Task: estimate the PET-MAD-S 1.6 (machine-learned potential) result for HfSiC2 [R3m].
Answer: unit cell volume (hexagonal axes) 157.2 Å³, number of formula units Z 3 and volume per atom 13.10 Å³

Q: What does r2SCAN+rVV10 give for NaBaAgVSe<sub>4</sub> [No. 82]?
A: The unit-cell volume (16 atoms) is 430.1 Å³.

Q: What does PET-MAD-S 1.6 (machine-learned potential) give for LuIn2Ge [P4/mmm]?
A: The volume of the unit cell (Z = 1) is 87.52 Å³.

Task: estimate the r2SCAN+rVV10 result for NaPtIn<sub>2</sub> [No. 225].
Answer: cell volume (16 atoms) 301.3 Å³